Calculations on migration of the C interstitial in wurtzite beryllia (charge state -2) with HSE06 yield a migration barrier (in all three dimensions) of 1.64 eV.
Calculations on Zr2Cu2Au (space group P4/mbm) with r2SCAN yield a unscreened plasma energy of free electrons of 3.61 eV, a least unscreened plasma energy over polarisations of 2.60 eV, a lowest plasmon of 14.78 eV, a sunlight absorbed by an opaque piece of 47 %, a daylight through a 10 nm film of 29 % and a width of hyperbolic range of 0.00 eV.
With r2SCAN+U, we obtain for MnPtO4 (space group Cmmm) a log moment slope with log volume of 1.11 and a hydrostatic bulk modulus of 231 GPa.
With r2SCAN with HSE06 band edges, we obtain for Nd substituting for Pd in monoclinic PdSeO4 (space group C2/c) (remark: 4f levels left out) a transition level above valence band (+1/-1) of 1.84 eV and a transition level below conduction band (+1/-1) of 1.46 eV.